First-principles data

compound & space group & case & method & result \\
\hline
AgNa2NbS4 & I-42m & - & r2SCAN & mean atomic volume 22 A^3/atom \\
CdCs2F6Rb & Fm-3m & - & r2SCAN & Curie temperature 78 K; mean-field estimate of the ordering temperature 402 K; TCW 384 K; spin-wave bandwidth 2070 meV \\
Ir2Ru & P-3m1 & - & PBEsol & elastic-constant Debye temperature TD 486.3 K \\
TlBiPo2 & R-3m & - & r2SCAN+rVV10 & mean Bader effective charge QB of Tl 0.35 e; mean Bader effective charge QB of Bi 0.60 e; mean Bader effective charge QB of Po -0.48 e \\
BaCr2Nb2O11 & C2 & - & r2SCAN+U & elastic stiffness constant C46 1.5 GPa \\
CSTi2 MAX phase & - & - & r2SCAN & net magnetization 0.0 μ_B/atom \\
CuNb3O8 & P21/c & interstitial Nb & r2SCAN with HSE06 band edges & charge-state transition level (+/0) referenced to the VBM 1.33 eV; donor ionization energy (+/0) 0.44 eV; acceptor ionization energy (0/-) 1.40 eV; charge-state transition level (0/-) under the CBM 0.38 eV \\
Ca2LaNbO6 & R3 & Ca_La & r2SCAN with HSE06 band edges & acceptor ionization energy (0/-) 1.00 eV; charge-state transition level (0/-) under the CBM 4.32 eV \\